Calculated properties

Task: estimate the r2SCAN+rVV10 result for I41/a CaWO4(001) on P21/m HfS3(001).
Answer: W_sep 0.253 J/m², minimum atom–atom distance between film and substrate 2.98 Å and interface dipole 0.180 eV

Q: What does r2SCAN+rVV10 give for CaO2H2(0001) (P-3m1)/Ba2TiO4(010) (P2_1/c)?
A: The W_sep is 0.634 J/m², the minimum atom–atom distance between film and substrate is 1.69 Å and the interface dipole is -0.382 eV.

Task: estimate the r2SCAN+rVV10 result for TiAl3(001) (I4/mmm)/SrGa4(112) (I4/mmm).
Answer: W_sep 2.33 J/m², minimum atom–atom distance between film and substrate 2.65 Å and contact potential difference Φ(film) − Φ(substrate) 0.46 eV

Task: estimate the r2SCAN+rVV10 result for NbN(10-10) (P-6m2)/ZnSe(110) (F-43m) (remark: this method failed a lab check: work of separation).
Answer: W_sep 0.353 J/m²

Task: estimate the r2SCAN+rVV10 result for P6/mmm TiB2(10-11) on Fm-3m TaC(100), fit 2.
Answer: W_sep 2.47 J/m², minimum atom–atom distance between film and substrate 1.61 Å and contact potential difference Φ(film) − Φ(substrate) 1.03 eV

Task: estimate the r2SCAN+rVV10 result for Mg3Sb2(10-11) (P-3m1)/BiF3(101) (Pnma).
Answer: W_sep 0.85 J/m², minimum atom–atom distance between film and substrate 1.90 Å and interface dipole -0.27 eV

Task: estimate the r2SCAN+rVV10 result for ScSb(100) (Fm-3m)/BaS(100) (Fm-3m) (remark: this method failed a lab check: work of separation).
Answer: W_sep 0.472 J/m²

Q: What does r2SCAN+rVV10 give for Fm-3m CaO(100) on Fd-3m Ge(111)?
A: The W_sep is 0.782 J/m², the minimum atom–atom distance between film and substrate is 1.93 Å and the interface dipole is -2.96 eV.

Task: estimate the r2SCAN+rVV10 result for Pnma PtSi(101) on Pm-3m KNiF3(110) (remark: this method failed a lab check: work of separation).
Answer: W_sep 0.63 J/m²

Q: What does r2SCAN+rVV10 give for Pmc21 AlGaN2(010) [wurtzite (10-10)] on P-3m1 CaMg2N2(0001)?
A: The W_sep is 1.63 J/m², the minimum atom–atom distance between film and substrate is 1.98 Å and the interface dipole is 1.88 eV.

Task: estimate the r2SCAN+rVV10 result for Fm-3m Ag(100) on C2/m Sc2Si2O7(010), fit 4 (remark: this method failed a lab check: work of separation).
Answer: W_sep 0.800 J/m²

Task: estimate the r2SCAN+rVV10 result for Co2FeSi(111) (Fm-3m)/MgBr2(0001) (P-3m1) (remark: this method failed a lab check: work of separation).
Answer: W_sep 0.417 J/m²

Task: estimate the r2SCAN+rVV10 result for LaAlO3(100) (Pm-3m)/Cu2ZnSnS4(001) (I-4).
Answer: W_sep 1.50 J/m², minimum atom–atom distance between film and substrate 2.03 Å and interface dipole -0.484 eV

Task: estimate the r2SCAN+rVV10 result for YP(100) (Fm-3m)/La2SiO5(10-1) (P2_1/c) (remark: this method failed a lab check: work of separation).
Answer: W_sep 1.08 J/m²

Task: estimate the r2SCAN+rVV10 result for P63/mmc Ta3AlC2(0001) on Fm-3m Al(111).
Answer: W_sep 3.85 J/m², minimum atom–atom distance between film and substrate 2.67 Å and contact potential difference Φ(film) − Φ(substrate) 0.905 eV

Task: estimate the r2SCAN+rVV10 result for CsO(011) (Immm)/Nd2O2S(01-11) (P-3m1).
Answer: W_sep 0.239 J/m², minimum atom–atom distance between film and substrate 3.34 Å and interface dipole -0.572 eV

Task: estimate the r2SCAN+rVV10 result for Ga2AsP(100) (P-4m2) [zincblende (110)]/InGaP2(112) (P-4m2) [zincblende (110)], fit 3.
Answer: W_sep 1.94 J/m², d_min across the interface 2.35 Å and interface dipole 0.07 eV

Q: What does r2SCAN+rVV10 give for RuO2(100) (P4_2/mnm)/BaF2(110) (Fm-3m) (remark: this method failed a lab check: work of separation)?
A: The W_sep is 0.598 J/m².

Task: estimate the r2SCAN+rVV10 result for LaInO3(001) (Pnma)/RuSb2(010) (Pnnm).
Answer: W_sep 1.06 J/m², minimum atom–atom distance between film and substrate 2.04 Å and interface dipole -0.75 eV

Task: estimate the r2SCAN+rVV10 result for Sc2Si2O7(110) (C2/m)/InGaAs2(100) (P-4m2) [zincblende (110)].
Answer: W_sep 0.475 J/m², minimum atom–atom distance between film and substrate 2.25 Å and interface dipole -0.399 eV

Q: What does r2SCAN+rVV10 give for F-43m ZnSe(110) on R-3m SrZrN2(10-14)?
A: The W_sep is 0.810 J/m², the minimum atom–atom distance between film and substrate is 1.93 Å and the interface dipole is 2.34 eV.

Q: What does r2SCAN+rVV10 give for R-3m RbDyO2(10-14) on F-43m CdSe(110)?
A: The W_sep is 0.54 J/m², the minimum atom–atom distance between film and substrate is 2.19 Å and the interface dipole is -2.34 eV.

Q: What does r2SCAN+rVV10 give for I-42d CuAlTe2(110) on Pm-3m BaSnO3(110)?
A: The W_sep is 1.41 J/m², the minimum atom–atom distance between film and substrate is 1.76 Å and the interface dipole is 0.507 eV.

Q: What does r2SCAN+rVV10 give for In(001) (I4/mmm)/CaSb2O6(10-12) (P-31m) (remark: this method failed a lab check: work of separation)?
A: The W_sep is 1.23 J/m².